Computed values

Compound; Space group; Functional; Result
Ba4InNbO8; C2/m; DFT (PBE); cell volume (Z = 2) 476.6 Å³
Sr₂Pd₃In; R3̄m; HSE06 hybrid DFT; "cell volume V (hexagonal axes) 400.3 Å³; number of atoms in the cell 18; volume per atom 22.24 Å³"
NaLaHf₂O₆; R3; WC; "unit-cell volume (hexagonal axes, Z = 3) 395.2 Å³; volume per atom 13.17 Å³"
HfCrN; P4/nmm; r2SCAN+rVV10; "unit cell volume 70.40 Å³; number of formula units Z 2"
AgPtO3; Fd-3m; r2SCAN meta-GGA; unit cell volume (80 atoms) 1011 Å³
Ho₃ReO₇; C222₁; r2SCAN meta-GGA; "cell volume V (Z = 4) 569.4 Å³; volume per atom 12.94 Å³"
HfZr3O8; P-4m2; DFT (PBEsol); "unit cell volume (12 atoms) 131.9 Å³; volume per atom 10.99 Å³"
Mo₃SnS₇Te; P3m1; rVV10; "unit cell volume (12 atoms) 246.5 Å³; volume per atom 20.54 Å³"
La₃BiAl₂O₉; P4/mmm; PET-OMat-S (machine-learned potential); unit cell volume (15 atoms) 200.4 Å³
Ir; -; rVV10; "unit cell volume 59.96 Å³; number of atoms in the cell 4; volume per atom 14.99 Å³"
ordered Ta₀.₅Nb₀.₅O₂; Pmn2₁; DFT (PBEsol); "conventional cell volume 140.4 Å³; number of atoms in the cell 12"
Ba₂NCl; R3̄m; DFT-LDA; "volume of the unit cell (hexagonal axes) 310.7 Å³; number of formula units Z 3; volume per atom 25.89 Å³"